r2SCAN predicts that MoSi2-type Ti₂Zn has a phonon entropy S_ph(50 K) of 6.9 J/(mol K), a phonon entropy S_ph(100 K) of 27.0 J/(mol K), a phonon entropy S_ph(200 K) of 64.8 J/(mol K), a phonon entropy S_ph(298 K) of 91.5 J/(mol K), a phonon entropy S_ph(600 K) of 141.9 J/(mol K) and a phonon entropy S_ph(1000 K) of 179.7 J/(mol K).

PBEsol+DMFT gives VS2 (P-6m2) (on the lattice of MoS2) a Sommerfeld coefficient of 11.811 mJ/(mol K²).

r2SCAN+rVV10 predicts that Tl₂B₂Se₇ (C2/c) has a constant-volume heat capacity at 50 K of 112 J/(mol K), a constant-volume heat capacity at 100 K of 172 J/(mol K), a constant-volume heat capacity at 200 K of 219 J/(mol K), a constant-volume heat capacity at 298 K of 242 J/(mol K), a constant-volume heat capacity at 600 K of 264 J/(mol K) and a constant-volume heat capacity at 1000 K of 271 J/(mol K).

r2SCAN predicts that Ca₈Pd₂Au₃ (Cmmm) has an energy above hull (E_hull) of 66 meV atom⁻¹, a cohesive energy E_c of 3.32 eV per atom, a DOS at E_F of 0.54 per eV per atom, a bare electronic specific heat coefficient γ of 16.6 mJ/(mol K²), a volumetric mass density of 5.18 g cm⁻³ and a spin-orbit-corrected formation energy per atom of -0.622 eV per atom.

r2SCAN gives Mg₂HfZn₃ (P4/mmm) an energy above hull (E_hull) of 50 meV atom⁻¹, a cohesive energy E_c of 2.51 eV per atom, a DOS at E_F of 0.35 per eV per atom, a bare electronic specific heat coefficient γ of 4.92 mJ/(mol K²), a volumetric mass density of 6.78 g cm⁻³ and a spin-orbit-corrected formation energy per atom of -0.141 eV per atom.

r2SCAN gives Mg4Pd5Pt4 (I4/m) an energy above hull (E_hull) of 43 meV atom⁻¹, a cohesive energy E_c of 4.42 eV per atom, a DOS at E_F of 0.52 per eV per atom, a bare electronic specific heat coefficient γ of 16.0 mJ/(mol K²), a volumetric mass density of 11.75 g cm⁻³ and a spin-orbit-corrected formation energy per atom of -0.555 eV per atom.

PBEsol+DMFT gives TiIr2Ga (I4/mmm) a Sommerfeld coefficient of 2.420 mJ/(mol K²).

PBEsol+DMFT predicts that a (100)-oriented film of YMnSiN (about 7 Å thick (on the ordered crystal's own axes), with Fe for the outermost Mn) has a Sommerfeld coefficient of 22.580 mJ/(mol K²).

r2SCAN gives Ni₃Ir (I4/mmm) an energy above hull (E_hull) of 24 meV atom⁻¹, a cohesive energy E_c of 5.26 eV per atom, a DOS at E_F of 1.12 per eV per atom, a bare electronic specific heat coefficient γ of 10.56 mJ/(mol K²), a volumetric mass density of 13.19 g cm⁻³ and a spin-orbit-corrected formation energy per atom of 0.005 eV per atom.

r2SCAN gives Sr₂ScRh₄Sb₃ (P4̄m2) an energy above hull (E_hull) of 48 meV atom⁻¹, a cohesive energy E_c of 4.57 eV per atom, a DOS at E_F of 0.47 per eV per atom, a bare electronic specific heat coefficient γ of 11.1 mJ/(mol K²), a volumetric mass density of 7.63 g cm⁻³ and a spin-orbit-corrected formation energy per atom of -0.868 eV per atom.

r2SCAN predicts that Ba₄PuO₅ (I4) has an energy above hull (E_hull) of 26 meV atom⁻¹, a cohesive energy E_c of 5.33 eV per atom, a DOS at E_F of 0.30 per eV per atom, a bare electronic specific heat coefficient γ of 7.0 mJ/(mol K²), a volumetric mass density of 7.23 g cm⁻³ and a spin-orbit-corrected formation energy per atom of -2.769 eV per atom.

r2SCAN gives LaAu₂Al₄Ge (P4/nmm) an energy above hull (E_hull) of 0.0 meV atom⁻¹, a cohesive energy E_c of 4.30 eV per atom, a DOS at E_F of 0.19 per eV per atom, a bare electronic specific heat coefficient γ of 3.60 mJ/(mol K²), a volumetric mass density of 7.59 g cm⁻³ and a spin-orbit-corrected formation energy per atom of -0.708 eV per atom.

r2SCAN gives YbH₂ (Fm3̄m) an energy above hull (E_hull) of 0.0 meV atom⁻¹, a cohesive energy E_c of 2.94 eV per atom, a DOS at E_F of 1.13 per eV per atom, a bare electronic specific heat coefficient γ of 7.98 mJ/(mol K²), a volumetric mass density of 8.19 g cm⁻³ and a spin-orbit-corrected formation energy per atom of -0.727 eV per atom. In the lab, YbH2 (Pnma) shows a formation enthalpy of -43.3 kcal/mol (from dissociation pressures). In the lab, YbH2 (α) shows a density of 8.09 g/cm³ (X-ray).

PBEsol+DMFT gives NbIr (Cmmm) a Sommerfeld coefficient of 3.910 mJ/(mol K²).

r2SCAN predicts that Li₃Ag₄Zn₂ (P3̄m1) has an energy above hull (E_hull) of 2 meV atom⁻¹, a cohesive energy E_c of 2.29 eV per atom, a DOS at E_F of 0.30 per eV per atom, a bare electronic specific heat coefficient γ of 6.39 mJ/(mol K²) and a volumetric mass density of 6.99 g cm⁻³.

PBEsol+DMFT gives Fe₃InSn₂ (P6/mmm) a Sommerfeld coefficient of 200.22 mJ/(mol K²).